Simulation summary

r²SCAN run on Na2Cu3O4 [C2/m, no. 12] finished: hole effective mass along [010] = 0.74 m_e, hole effective mass along the c axis = 3.5 m_e
r2SCAN+rVV10 run on KDy2Cl7 [P21/c, no. 14] finished: effective mass of holes at 2° to the bc-plane normal = 3.5 m_e, effective mass of holes at 2° to the c-axis = 5.9 m_e, hole effective mass along [010] = 25 m_e
r2SCAN+U run on K4MnF6 [R-3c, no. 167] finished: mh (∥ ab) = 39 m_e, hole effective mass along the c axis = 27 m_e
r2SCAN+rVV10 run on C15H12S4 [P21212, no. 18] finished: hole effective mass along the c axis = 3.8 m_e, hole effective mass along [010] = 44 m_e
r²SCAN run on BaTb2PdO5 [P4/mbm, no. 127] finished: mh (∥ ab) = 3.6 m_e, hole effective mass along the c axis = 2.6 m_e
r²SCAN run on La4Zr3O12 [P-1, no. 2] finished: effective mass of holes at 32° to the bc-plane normal = 2.9 m_e, effective mass of holes at 44° to the a-axis = 7.0 m_e, effective mass of holes at 29° to the c-axis = 14 m_e
r²SCAN run on BiMgO(AsO4) [P-1, no. 2] finished: effective hole mass along a direction 18 degrees from the crystallographic b axis = 0.96 m_e, effective mass of holes at an angle of 13° to [1−1−1] = 2.5 m_e, effective mass of holes at an angle of 22° to [111] = 4.1 m_e
r2SCAN+rVV10 run on AsOF [Cc] finished: effective mass of holes at 2° to the c-axis = 1.1 m_e, effective mass of holes at 2° to the bc-plane normal = 2.0 m_e, hole effective mass along [010] = 21 m_e
r2SCAN+rVV10 run on C9H18Cl2N6OS [P-1] finished: effective hole mass mh parallel to [11−1] = 1.5 m_e, effective mass of holes at an angle of 4° to [1−1−1] = 28 m_e
r2SCAN+rVV10 run on Tl2CuNbS4 [Fddd, no. 70] finished: m*h,a = 0.66 m_e, hole effective mass along [010] = 0.94 m_e, hole effective mass along the c axis = 4.2 m_e
r2SCAN+rVV10 run on SrPS4 [P-1] finished: effective mass of holes at 11° to the a-axis = 0.50 m_e, hole effective mass mh* at 11° from the b* axis = 1.5 m_e, hole mass 11° off the ab-plane normal = 1.9 m_e
r2SCAN+rVV10 run on NaHfVSe4 [Cm, no. 8] finished: hole effective mass along the c axis = 0.20 m_e, hole effective mass along [010] = 0.59 m_e, mh* (⊥ bc plane) = 16 m_e
r2SCAN+U run on BaLuCo4O7 [Pna21, no. 33] finished: hole effective mass along the c axis = 9.9 m_e, hole effective mass along [010] = 14 m_e, m*h,a = 19 m_e
r2SCAN+rVV10 run on LaCuSnSe3 [Cmcm] finished: hole effective mass along [010] = 0.87 m_e, m*h,a = 1.0 m_e, hole effective mass along the c axis = 3.9 m_e
r2SCAN+rVV10 run on KZnAs [P-6m2, no. 187] finished: mh (∥ ab) = 0.28 m_e, hole effective mass along the c axis = 7.5 m_e
r2SCAN+rVV10 run on CsRb5Cl6 [C2/m, no. 12] finished: effective mass of holes at 13° to the c-axis = 5.9 m_e, hole effective mass along [010] = 6.8 m_e, effective mass of holes at 13° to the bc-plane normal = 6.8 m_e